First-principles data

* Pd₄SnAs (Pnma): DFT (r2SCAN) unit cell volume (24 atoms) 390.0 Å³
* ReNi₄ (I4/m): HISS+SOC cell volume (Z = 2) 109.2 Å³
* Nd₃Ni₁₃B₂ (P6/mmm): optB88-vdW unit-cell volume (Z = 1) 239.4 Å³
* Zn₃SSeTe (Cm): r²SCAN+D3(BJ)-ATM unit cell volume 277.4 Å³, number of atoms in the cell 12
* Ni₃InSn₂ (P6/mmm): r²SCAN-L unit cell volume (Z = 1) 103.9 Å³, volume per atom 17.32 Å³
* SiGe (R3): optB88-vdW unit cell volume (hexagonal axes) 481.8 Å³, number of atoms in the cell 24
* Mg₂FeRu(P₂O₇)₂ (P1̄): r²SCAN+D4 unit cell volume (Z = 2) 487.5 Å³
* Bi₄Te₅S (Cm): HSE06+D3 unit-cell volume 624.6 Å³, number of formula units Z 2